First-principles data

| crystal | space group | functional | energy above hull [meV/atom] | cohesive energy [eV/atom] | density [g/cm³] | formation energy with spin-orbit coupling [eV/atom] |
|---|---|---|---|---|---|---|
| KPb2InBr6 | R3 | r2SCAN+rVV10 | 60 | 3.00 | 4.69 | -1.076 |